crystal; symmetry; theory; result
potassium ferrite; I-4; r²SCAN+U; "unit cell volume 1145 Å³; number of atoms in the cell 72"
Cs2SrTe2; Ibam; GGA-PBEsol; "unit cell volume 1037 Å³; number of atoms in the cell 20; volume per atom 51.84 Å³"
GaSi2VO8; I-4m2; SevenNet-l3i5 (machine-learned potential); unit cell volume (Z = 2) 235.0 Å³
AlN2O6F; Pmn21; r²SCAN+rVV10; "unit cell volume 488.0 Å³; number of atoms in the cell 40"
Sn5Al3Pt4; P-43m; PET-OMAD-S (machine-learned potential); "unit cell volume 241.4 Å³; number of atoms in the cell 12"
ZnInH3; Pm-3m; PET-OMat-S (machine-learned potential); "unit cell volume 58.31 Å³; number of atoms in the cell 5"
Nb2TiO; P21/m; r²SCAN+rVV10; unit cell volume (Z = 2) 113.3 Å³
C21H28Cl6O3; P1; r²SCAN+rVV10; "unit cell volume 567.8 Å³; number of formula units Z 1"
Mo4AlS8; F-43m; GGA-PBEsol; "unit cell volume 902.8 Å³; number of atoms in the cell 52"
AlGa3InP5; Cm; GGA-PBEsol; "unit cell volume 423.0 Å³; number of formula units Z 2"
TaZrN3; C2/m; r²SCAN; "unit cell volume 267.0 Å³; number of formula units Z 4"
NiPt5Cu4Ga2; C2/m; GGA-PBEsol; unit cell volume (Z = 2) 317.4 Å³
CdInSbTe; R3m; r²SCAN+rVV10; unit cell volume (hexagonal axes, Z = 3) 416.9 Å³
VSe2; P-3m1; LDA; unit cell volume (3 atoms) 54.42 Å³
LaFe2Si2; I4/mmm; TM; unit cell volume (Z = 2) 157.7 Å³
VMnRbCl6; C2; r²SCAN+U+rVV10; "unit cell volume 509.9 Å³; number of formula units Z 2"